Computed values

Calculations on RhUS3 (space group #62) with DFT-r2SCAN yield a density of electronic states at ε_F of 0.43 per eV per atom.

With DFT-r2SCAN, we obtain for Ca2Pt2Si (space group #43) a density of electronic states at ε_F of 0.35 per eV per atom.

Calculations on Mg16PdAl12 (space group #160) with DFT-r2SCAN yield a density of electronic states at ε_F of 0.34 per eV per atom.

Calculations on PtTi2Te6 (space group P-31m) with r2SCAN+rVV10 yield a density of electronic states at ε_F of 0.41 per eV per atom.

Calculations on La5Ni2Sb (space group #140) with DFT-r2SCAN yield a density of electronic states at ε_F of 0.89 per eV per atom.

With DFT-r2SCAN, we obtain for LaPd2Zn9 (space group #141) a density of electronic states at ε_F of 0.46 per eV per atom.

Calculations on Sr2Ni3ZnGe4 (space group #115) with DFT-r2SCAN yield a density of electronic states at ε_F of 0.45 per eV per atom.

Calculations on La6CoGa3 (space group P21/c) with DFT-r2SCAN yield a density of electronic states at ε_F of 0.97 per eV per atom.